First-principles data

Q: What does SCAN give for scheelite LuNbO4 ((001) biaxial strain, ε = +2.4%)?
A: The average electron effective mass is 2.11 mₑ.

Q: What does r²SCAN+rVV10 give for monoclinic CsCrP2Se2S5 in C2?
A: The average electron effective mass is 4.30 mₑ.